{"formula": "NbS", "sg": "No. 187", "xc": "r²SCAN", "unit cell volume [Å³]": 31.26, "number of atoms in the cell": 2}